First-principles data

We ran r2SCAN meta-GGA on Ti$_{0.61}$Sc$_{0.39}$O$_{1.8}$ glass (remark: a learned potential made the glass) and found that its static dielectric constant is 26.823. When substitutional F on the Se site in β-InSe in P6$_{3}$/mmc is calculated with r2SCAN+rVV10 with HSE06 band edges (remark: further charges may be stable), the transition level above valence band (+1/-1) is 0.84 eV and the transition level below conduction band (+1/-1) is 0.36 eV. When AgSnSbS$_{4}$ in Imma is calculated with r2SCAN meta-GGA, the volume is 23.9 Å³/atom. When CaN<sub>2</sub>Sn in I-42d, #122 is calculated with DFT (PBEsol), the lowest optical phonon at the zone centre (negative if imaginary) is 153.9 cm⁻¹. We ran r2SCAN meta-GGA on In$_{7}$GeIrO$_{8}$ in F$\bar{4}$3m (at 300 K) and found that its cubic forces at classical thermal displacements percent of harmonic is 17, its four phonon percent of heat carrying phonons scattering is 11 and its tunnelling percent of conductivity is 7. We ran HSE06 + SOC on Ca$_{2}$ZnN$_{2}$ in I4/mmm and found that its undoped conductivity over relaxation time (900 K) is 0.00068 ×10¹⁸ per Ω m s. When Rb5GaCl6 in C2/m is calculated with r2SCAN+rVV10, the nearest neighbours (Ga–Cl) is 3.11 Å and the nearest neighbours (Rb–Cl) is 3.22 Å. We ran r2SCAN + SOC on holes in V$_{2}$O$_{5}$ in C2/m and found that its highest power factor over relaxation time (300 K) is 24 ×10¹⁰ W/(m K² s), its highest power factor over relaxation time (600 K) is 39 ×10¹⁰ W/(m K² s) and its highest power factor over relaxation time (900 K) is 47 ×10¹⁰ W/(m K² s).